First-principles data

r²SCAN run on C11b FeAl2 finished: bulk modulus K = 126 GPa
r²SCAN run on TmNi4In (space group F-43m) finished: bulk modulus K = 154 GPa
GGA-PBEsol run on CuAgSb2N4 (space group I-4) finished: bulk modulus K = 133 GPa
r²SCAN run on W2RhB2 (space group Immm) finished: bulk modulus K = 339 GPa
r²SCAN run on BaBeO2 (space group Cmce) finished: bulk modulus K = 107 GPa
r²SCAN run on MoMn2B4 (space group Immm) finished: bulk modulus K = 260 GPa
r²SCAN run on PbHf2O6 (space group Pbcn) finished: bulk modulus K = 171 GPa
r2SCAN+U run on Ca3Mn2O6 (space group I4/mmm) finished: bulk modulus K = 138 GPa
GGA-PBEsol run on Zr2NiSb (space group Amm2) finished: bulk modulus K = 135 GPa
GGA-PBEsol run on Cu8Al (space group I4/mmm) finished: bulk modulus K = 161 GPa
r²SCAN run on Cu3B2P2O9(HPO4)(OH)2 (space group Cc) finished: bulk modulus K = 104 GPa
r²SCAN run on CaYGa2Al2 (space group P-3m1) finished: bulk modulus K = 60 GPa
r²SCAN run on Y3ZnS2 (space group Immm) finished: bulk modulus K = 80 GPa
r2SCAN+U run on FeGeIrO6 (space group P-31c) finished: bulk modulus K = 201 GPa
r2SCAN+U+rVV10 run on Co(H3PO4)2(H2PO4)2 (space group P-1) finished: bulk modulus K = 36 GPa
r2SCAN+U run on Zn2Mo3O8 (space group P63mc) finished: bulk modulus K = 191 GPa
r²SCAN run on chalcopyrite zinc germanium arsenide (space group I-42d) finished: bulk modulus K = 71 GPa
r²SCAN run on OsSi (osmium monosilicide) (space group Pm-3m) finished: bulk modulus K = 319 GPa
r²SCAN run on Ti2IrGa (space group Cmmm) finished: bulk modulus K = 180 GPa
r2SCAN+rVV10 run on TaBSe (space group P-3m1) finished: bulk modulus K = 77 GPa
GGA-PBEsol run on Zn4Sn2S3Se3 (space group Cm) finished: bulk modulus K = 18 GPa
GGA-PBEsol run on SrBiFeSnO6 (space group R3) (remark: not the ground state) finished: bulk modulus K = 137 GPa
r²SCAN run on GdNiZn (space group P-62m) finished: bulk modulus K = 91 GPa
r²SCAN run on Sc6Se2S (space group P21/c) finished: bulk modulus K = 76 GPa